We ran DFT-r2SCAN on BaBeO6Si2 in P21 and found that its unit cell volume is 242.2 Å³ and its number of atoms in the cell is 20. When GaIn3Se3Te in P3m1 is calculated with PBE+D3(BJ), the unit cell volume is 238.4 Å³ and the number of formula units Z is 1. We ran MACE-MPA-0 (machine-learned potential) on O6Sn2TiZr in P4/mmm and found that its unit cell volume is 136.2 Å³ and its number of formula units Z is 1. We ran DFT-PBEsol on CaRhO3 in Cmcm and found that its unit cell volume is 218.2 Å³, its number of formula units Z is 4 and its volume per atom is 10.91 Å³. When scheelite-type AgO4Tc in I41/a is calculated with DFT-PBEsol, the unit cell volume is 313.2 Å³, the number of formula units Z is 4 and the volume per atom is 13.05 Å³. When La3N7W2 in Fmm2 is calculated with DFT-r2SCAN, the unit cell volume (Z = 4) is 670.1 Å³. When Rb2NiF6 in Fm-3m is calculated with DFT-PBEsol, the unit cell volume (Z = 4) is 582.5 Å³ and the volume per atom is 16.18 Å³. We ran SevenNet-0 (machine-learned potential) on BaNb2O6Pb in P4/mmm and found that its unit cell volume is 140.8 Å³, its number of atoms in the cell is 10 and its volume per atom is 14.08 Å³. We ran DFT (LDA) on K2NiF4-type Ba2O4Sn and found that its unit cell volume is 224.2 Å³ and its number of formula units Z is 2. We ran PBE+U on CoF11NaZr2 in C2/m and found that its unit cell volume is 442.2 Å³, its number of formula units Z is 2 and its volume per atom is 14.74 Å³. When CuO3Y in Pbcm is calculated with DFT-r2SCAN, the unit cell volume (20 atoms) is 241.3 Å³ and the volume per atom is 12.07 Å³. We ran r2SCAN+rVV10 on GeSc2Se4 in Fd-3m and found that its unit cell volume is 1428 Å³ and its number of formula units Z is 8. We ran DFT-r2SCAN on Cs2HfW3O12 in R-3m and found that its unit cell volume (hexagonal axes, Z = 3) is 849.4 Å³. When BeGeN2 in Pna21 is calculated with SevenNet-l3i5 (machine-learned potential), the unit cell volume (16 atoms) is 150.2 Å³. We ran r2SCAN+rVV10 on AgB2Li4 in P-3m1 and found that its unit cell volume (Z = 1) is 99.61 Å³. We ran EAM (force field) on Ag4Au in R-3m and found that its unit cell volume (hexagonal axes) is 254.5 Å³, its number of atoms in the cell is 15 and its volume per atom is 16.97 Å³. When Cl6CsCuPdRb in I-4m2 is calculated with HISS, the unit cell volume (Z = 2) is 512.6 Å³. We ran DFT-r2SCAN on C2Ga2Mg in P3 and found that its unit cell volume (Z = 15) is 1126 Å³. When LaFeIrO6 in P21/m is calculated with r2SCAN+U, the unit cell volume (Z = 2) is 234.2 Å³. We ran HSE12 on AsYZr in I4/mmm and found that its unit cell volume is 263.0 Å³, its number of atoms in the cell is 12 and its volume per atom is 21.92 Å³. When alpha-Cr is calculated with DFT-PBE, the unit cell volume is 23.02 Å³ and the number of atoms in the cell is 2. When Br2IRbSn in P4/mmm is calculated with PBE+D3(BJ), the unit cell volume (5 atoms) is 208.2 Å³. We ran r2SCAN+rVV10 on Tl2SiS3 in P-1 and found that its unit cell volume is 310.3 Å³ and its number of atoms in the cell is 12. We ran r2SCAN+SOC on AgPd2S3 in P-3m1 and found that its unit cell volume (12 atoms) is 221.0 Å³. We ran PET-MAD-S 1.6 (machine-learned potential) on Fr4HfTe4 in Fmm2 and found that its unit cell volume (36 atoms) is 1905 Å³. We ran r2SCAN+rVV10 on C2N2Nb3Ru in P3m1 and found that its unit cell volume (8 atoms) is 86.97 Å³. When Fe2ON in Cm is calculated with r2SCAN+rVV10, the unit cell volume (8 atoms) is 89.28 Å³. When AgPtZn6 in P-6m2 is calculated with DFT-r2SCAN, the unit cell volume is 114.6 Å³ and the number of atoms in the cell is 8. We ran DFT-PBEsol on GaSe8W4 in F-43m and found that its unit cell volume (Z = 4) is 1036 Å³. We ran DFT-r2SCAN on Bi10Cu11S23Sb2 in Pm and found that its unit cell volume (46 atoms) is 1040 Å³. When Hf2S4Se2Zr in Cm is calculated with SevenNet-0+D3(BJ) (machine-learned potential), the unit cell volume is 401.9 Å³, the number of formula units Z is 2 and the volume per atom is 22.33 Å³. When AlGaLi2O4 in C2/m is calculated with SevenNet-0 (machine-learned potential), the unit cell volume (16 atoms) is 139.9 Å³.